First-principles data

With r2SCAN meta-GGA, we obtain for Sr2Ni16Al (No. 160) a m(Al) of -0.03 μB.